Calculated properties

With HSE06@PBE, we obtain for the (110) surface of Ba2AgSb in Fm-3m (14.8 Å slab) a surface electron affinity of 2.49 eV.
With GGA-PBE, we obtain for the (11-20) surface of wurtzite BP (11.2 Å slab) a surface electron affinity of 4.51 eV.